We ran r2SCAN on SnSi4CGe4 (Cm) and found that its volume of the unit cell is 396.3 Å³, its number of atoms in the cell is 20 and its volume per atom is 19.81 Å³.

When NbRhCoGa (F-43m) is calculated with PET-OMat-S (machine-learned potential), the cell volume V is 232.7 Å³ and the number of formula units Z is 4.

When Ba2CaCu2Tl2O8 (I4/mmm) is calculated with PBEsol, the cell volume is 434.2 Å³, the number of formula units Z is 2 and the volume per atom is 14.47 Å³.

When Mo4SiSe8 (F-43m) is calculated with r²SCAN+rVV10, the cell volume V is 1048 Å³, the number of atoms in the cell is 52 and the volume per atom is 20.15 Å³.

We ran r2SCAN on Ti3TaIn2C2 (P3m1) and found that its unit cell volume is 120.6 Å³ and its number of atoms in the cell is 8.

When AgAuF8 (P-1) is calculated with r²SCAN+D4, the volume of the conventional unit cell is 276.8 Å³ and the number of formula units Z is 2.

When Ca2Fe2O4BrCl (Cm) is calculated with CHGNet 0.3.0 (machine-learned potential), the cell volume V is 349.0 Å³, the number of formula units Z is 2 and the volume per atom is 17.45 Å³.

When BaO (baria) (P63mc) is calculated with r²SCAN+rVV10+SOC, the volume of the conventional unit cell (Z = 4) is 191.2 Å³ and the volume per atom is 23.90 Å³.